formula & space group & method & remark & bulk over shear modulus & longitudinal sound speed [km/s] & transverse sound speed [km/s] & mean sound speed [km/s] & Debye temperature [K] & minimum lattice thermal conductivity [W/(m K)] \\
\hline
Y3CuSiS7 & P63 & DFT (r2SCAN) & - & 1.94 & 5.56 & 3.07 & 3.42 & 375 & 0.88 \\
MnPt$_2$ & Cmcm & DFT (r2SCAN) & metallic, and in good metals electrons carry most of the heat & 2.52 & 4.33 & 2.20 & 2.47 & 298 & 0.80 \\
InGa$_7$As$_8$ & F$\bar{4}$3m & DFT (r2SCAN) & - & 1.59 & 4.91 & 2.88 & 3.19 & 332 & 0.72 \\
Cr$_2$C & Pnnm & DFT (r2SCAN) & metallic, and in good metals electrons carry most of the heat & 1.21 & 6.69 & 4.20 & 4.62 & 627 & 1.7 \\
ZrV$_2$Al$_4$ & I4/mmm & DFT (r2SCAN) & metallic, and in good metals electrons carry most of the heat & 1.23 & 7.54 & 4.71 & 5.19 & 613 & 1.5 \\
RbAlF$_4$ & P4/mbm & DFT (r2SCAN) & - & 1.42 & 5.13 & 3.09 & 3.42 & 425 & 1.1 \\
SrMg$_5$In$_2$ & Immm & DFT (r2SCAN) & metallic, and in good metals electrons carry most of the heat & 1.70 & 4.41 & 2.53 & 2.81 & 280 & 0.59 \\
Na$_3$Ca$_3$GaP$_4$ & P6$_3$mc & DFT (r2SCAN) & - & 1.71 & 5.65 & 3.24 & 3.60 & 376 & 0.83 \\
Ba2LaInTe5 & Cmc21 & r2SCAN+rVV10 & - & 1.86 & 3.07 & 1.72 & 1.91 & 170 & 0.32 \\
BaCaAu3 & Cmcm & DFT (r2SCAN) & metallic, and in good metals electrons carry most of the heat & 2.70 & 2.86 & 1.42 & 1.60 & 158 & 0.35 \\
Sr$_2$CaMg$_2$ & P4/mbm & DFT (r2SCAN) & metallic, and in good metals electrons carry most of the heat & 2.29 & 3.80 & 2.00 & 2.23 & 194 & 0.37 \\
IrN2 & P21/c & DFT (r2SCAN) & - & 1.63 & 7.08 & 4.12 & 4.57 & 650 & 1.9 \\